Simulation summary

compound & symmetry & case & functional & remark & result \\
\hline
La$_2$CrC$_2$ & No. 136 & - & DFT-r2SCAN & metallic, and in good metals electrons carry most of the heat & ratio of bulk modulus to shear modulus 1.66; longitudinal sound velocity v$_L$ 5.06 km s⁻¹; transverse sound velocity 2.93 km s⁻¹; mean sound speed 3.25 km s⁻¹; Debye temperature θ$_D$ 376 K; κ$_{ph}$,min 0.92 W/(m·K) \\
CdSnSbP & No. 24 & hole carriers & r2SCAN+SOC & The undoped crystal's own electrons and holes change the coefficient by 10 μV/K or more up to 10¹⁸ per cm³ at 300 K, up to 10¹⁹ at 600 K and up to 10²⁰ at 900 K, and the second set's often at heavier doping and lower temperature too. Those values, of which some even have their sign reversed, hang on the gap, and on giving electrons and holes the same relaxation time. r2SCAN usually makes a gap too narrow. HSE06 gives these bands a gap of 0.28 eV & thermoelectric power (TEP) at 300 K with doping of 1e+18 per cubic centimetre 67 uV/K; thermoelectric power (TEP) at 300 K with doping of 1e+19 per cubic centimetre 185 uV/K; thermoelectric power (TEP) at 300 K with doping of 1e+20 per cubic centimetre 90 uV/K; thermoelectric power (TEP) at 300 K with doping of 1e+21 per cubic centimetre 34 uV/K \\
Sr$_4$Cu$_2$O$_7$ & No. 14 & - & DFT-r2SCAN & - & G-modulus 60.6 GPa; Young's modulus 153 GPa; Poisson's ratio 0.26; theoretical density 5.45 g/cm3; inverse volume compressibility 105 GPa; A^U 0.20 \\
Fm-3m Pd(100) deposited on Pm-3m BaZrO$_3$(100) & - & - & r2SCAN+rVV10 & - & shortest interatomic distance across the interface 2.17 Å; interface dipole (ID) 1.16 eV \\